First-principles data

rVV10 gives Sc$_{2}$SrO$_{4}$ (C2/m) a volume of the unit cell (Z = 4) of 403.4 Å³.
optB88-vdW gives AuNb$_{7}$ (P4/mmm) a volume of the unit cell (Z = 1) of 145.4 Å³.